Computed values

r²SCAN run on BIr16O48Y7 (P31m, no. 157) (remark: the magnetic order is undecided) finished: magnetic moment = 7.13 μB per formula unit
r²SCAN run on Ge2Mn13 (P-1, no. 2) finished: magnetic moment = 0.00 μB per formula unit